Computed values

## chalcopyrite CuGaS2 in I-42d, tetragonal
r²SCAN results
cell volume: 297.4 Å³
number of atoms in the cell: 16

## ScSi2 in P6/mmm, hexagonal
MACE-MPA-0 (machine-learned potential) results
cell volume: 50.59 Å³
number of atoms in the cell: 3

## Ti3V2C5 in C2/m, monoclinic
PET-OMAD-S (machine-learned potential) results
cell volume: 187.7 Å³
number of atoms in the cell: 20

## Au7Zn in Fm-3m, cubic
r²SCAN results
cell volume: 549.1 Å³
number of atoms in the cell: 32

## WFeIr2 in P4/mmm, tetragonal
LDA results
cell volume: 53.09 Å³
number of formula units Z: 1

## CaB2GeO6 in R-3, rhombohedral
PBEsol results
cell volume (hexagonal axes): 300.0 Å³
number of atoms in the cell: 30

## YPdAuZn5 in C2/m, monoclinic
PET-MAD-S 1.6 (machine-learned potential) results
cell volume: 553.9 Å³
number of atoms in the cell: 32

## pyrochlore iridate Y2Ir2O7
HSE06 results
cell volume: 1036 Å³
number of atoms in the cell: 88
volume per atom: 11.77 Å³

## BaTiTa3Nb4O14 in Pmc2_1, orthorhombic
r²SCAN results
cell volume: 566.7 Å³
number of atoms in the cell: 46

## Ti2CN in P4/mmm, tetragonal
SevenNet-0 (machine-learned potential) results
cell volume: 39.42 Å³
number of atoms in the cell: 4
volume per atom: 9.854 Å³

## ordered In0.2Ga0.8Sb in R3m, rhombohedral
PBE0 results
cell volume (hexagonal axes, 30 atoms): 900.5 Å³
volume per atom: 30.02 Å³

## La2YScO6 in R3
SevenNet-l3i5+D3(BJ) (machine-learned potential) results
cell volume (hexagonal axes): 437.8 Å³
number of formula units Z: 3
volume per atom: 14.59 Å³

## WN in P6_3mc, hexagonal
r²SCAN results
cell volume (4 atoms): 46.68 Å³

## Hf3Pt15Sn2 in P4/mmm
PBE results
cell volume: 331.4 Å³
number of formula units Z: 1
volume per atom: 16.57 Å³

## Yb3Ag2 in P4/mbm
r²SCAN results
cell volume: 265.7 Å³
number of formula units Z: 2
volume per atom: 26.57 Å³

## CaPN in P21/m
PBEsol results
cell volume (6 atoms): 97.61 Å³